[GGA-PBEsol] ZrPt7Si2 [I4/mmm]: unit cell volume = 310.9 Å³, number of formula units Z = 2, volume per atom = 15.55 Å³
[vdW-DF3-opt1] TiTaPtAl3 [Amm2]: unit cell volume = 185.8 Å³, number of atoms in the cell = 12, volume per atom = 15.48 Å³
[HSE12s] Co3Nb2O8 [P-1]: unit cell volume (Z = 1) = 142.9 Å³, volume per atom = 10.99 Å³
[MACE-MPA-0 (machine-learned potential)] Sb2O3 [Pccn]: unit cell volume = 376.7 Å³, number of atoms in the cell = 20
[r²SCAN] TiMoGa6 [Cmmm]: unit cell volume (16 atoms) = 241.1 Å³, volume per atom = 15.07 Å³
[MACE-MPA-0 (machine-learned potential)] TbNiBi [F-43m]: unit cell volume (12 atoms) = 274.7 Å³
[r²SCAN+rVV10] Zn2AlPS2 [P3m1]: unit cell volume (Z = 1) = 118.3 Å³
[r²SCAN] Cu2Al2O5 [Pna21]: unit cell volume = 334.4 Å³, number of atoms in the cell = 36
[r²SCAN] Ta2NbGa [P4/mmm]: unit cell volume = 68.56 Å³, number of formula units Z = 1
[r²SCAN] LaAg4Ga2 [Cmmm]: unit cell volume = 280.6 Å³, number of formula units Z = 2
[r²SCAN+rVV10] RuCo4Al5 [P4/mmm]: unit cell volume = 116.4 Å³, number of atoms in the cell = 10
[DFT-LDA] SrAu3Ga2 [P6/mmm]: unit cell volume (6 atoms) = 119.2 Å³, volume per atom = 19.86 Å³
[r²SCAN] KAlTiO4 [P31c]: unit cell volume = 229.2 Å³, number of formula units Z = 2, volume per atom = 16.37 Å³
[WC] rock-salt TaC [Fm-3m]: unit cell volume = 88.36 Å³, number of formula units Z = 4
[GGA-PBEsol] PdIn2Te3 [R-3m]: unit cell volume (hexagonal axes) = 477.4 Å³, number of formula units Z = 3, volume per atom = 26.52 Å³
[r²SCAN+SOC] ThB6 [Pm-3m]: unit cell volume (7 atoms) = 69.32 Å³